First-principles data

Stillinger-Weber (force field) run on cadmium zinc sulfide CdZn5S6 in R3, +1.5% uniaxial strain along [11-20] finished: energy relative to the unstrained structure = 1.110 meV per atom, uniaxial stress (tension positive) = 1.153 GPa
AM05 run on cubic GaAs, +2.25% shear strain between [001] and [110] finished: energy relative to the unstrained structure = 2.022 meV per atom, shear stress = 1.236 GPa
GFN1-xTB (tight binding) run on ordered In0.2Ga0.2Al0.6P in Imm2, -1% biaxial strain in the (001) plane finished: energy relative to the unstrained structure = 1.368 meV per atom, mean in-plane stress σ∥ (positive = tensile) = -0.982 GPa
rVV10 run on CH3Cl3Sn in Pnma, +2.4% shear strain between [001] and [010] finished: energy relative to the unstrained structure = 0.174 meV per atom, shear stress = 0.126 GPa
PET-OMat-S (machine-learned potential) run on rubidium scandium chloride RbSc2Cl7 in Cmmm, -3% biaxial strain in the (001) plane finished: energy relative to the unstrained structure = 14.68 meV per atom, mean in-plane stress σ∥ (positive = tensile) = -3.111 GPa
PET-MAD-S 1.6 (machine-learned potential) run on RhCu5 in Cmmm, +1.8% shear strain between [100] and [001] finished: energy relative to the unstrained structure = 1.056 meV per atom, shear stress = 1.630 GPa
r²SCAN run on BaCaAl4Se4Te4 in C222, +1.5% uniaxial strain along [010] finished: energy relative to the unstrained structure = 0.735 meV per atom, uniaxial stress (tension positive) = 0.520 GPa
r²SCAN run on LaLi3Al2 intermetallic in P6/mmm, +1% uniaxial strain along [11-20], other dimensions held finished: energy relative to the unstrained structure = 0.034 meV per atom, uniaxial stress (tension positive) = -0.013 GPa
r²SCAN run on ordered Cd0.75Zn0.25S0.25Se0.75 in P3m1, +0.75% uniaxial strain along [1-100] finished: energy relative to the unstrained structure = 0.165 meV per atom, uniaxial stress (tension positive) = 0.339 GPa
rev-vdW-DF2 run on Al2NP in R3m, -3.6% biaxial strain in the (0001) plane finished: energy relative to the unstrained structure = 27.70 meV per atom, mean in-plane stress σ∥ (positive = tensile) = -8.511 GPa
MACE-MPA-0 (machine-learned potential) run on Cr3Ge in Pm-3n, -1% uniaxial strain along [111] finished: energy relative to the unstrained structure = 1.153 meV per atom, uniaxial stress (tension positive) = -3.046 GPa
PET-OMat-S (machine-learned potential) run on Heusler GaMnCo2, +3.6% biaxial strain in the (001) plane finished: energy relative to the unstrained structure = 21.89 meV per atom, mean in-plane stress σ∥ (positive = tensile) = 8.078 GPa
PET-OMat-S (machine-learned potential) run on A15 IrCr3, -1.5% biaxial strain in the (001) plane finished: energy relative to the unstrained structure = 8.262 meV per atom, mean in-plane stress σ∥ (positive = tensile) = -7.167 GPa
PBEsol run on Ba4Ta2O9 in P63/m, +1.2% uniaxial strain along [1-100] finished: energy relative to the unstrained structure = 0.669 meV per atom, uniaxial stress (tension positive) = 1.110 GPa
PET-OMAD-S (machine-learned potential) run on barium lead titanium oxide BaPbTi2O6 in Amm2, +2.4% uniaxial strain along [010], other dimensions held finished: energy relative to the unstrained structure = 5.121 meV per atom, uniaxial stress (tension positive) = 5.211 GPa
PET-OMat-S (machine-learned potential) run on Ti2WAl2 in C2/m, -1.2% biaxial strain in the (001) plane finished: energy relative to the unstrained structure = 4.087 meV per atom, mean in-plane stress σ∥ (positive = tensile) = -3.450 GPa